Y3PdPt8 (R3m)
functional: DFT-r2SCAN
elastic constant C11: 286 GPa
elastic constant C12: 133 GPa
elastic constant C13: 111 GPa
elastic constant C33: 287 GPa
elastic constant C44: 60.6 GPa
elastic constant C14: -10.2 GPa

Al2SbAs (I-42d)
functional: r2SCAN+rVV10 and r2SCAN
elastic constant C11: 101 GPa
elastic constant C12: 49.2 GPa
elastic constant C13: 49.5 GPa
elastic constant C33: 100 GPa
elastic constant C44: 49.0 GPa
elastic constant C66: 48.7 GPa

Ag2WS4 (P-42m)
functional: r2SCAN+rVV10
elastic constant C11: 73.2 GPa
elastic constant C12: 8.4 GPa
elastic constant C13: 5.4 GPa
elastic constant C33: 24.1 GPa
elastic constant C44: 4.9 GPa
elastic constant C66: 6.0 GPa

HfIrPdAl (F-43m)
functional: DFT-r2SCAN
elastic constant C11: 217 GPa
elastic constant C12: 192 GPa
elastic constant C44: 64.4 GPa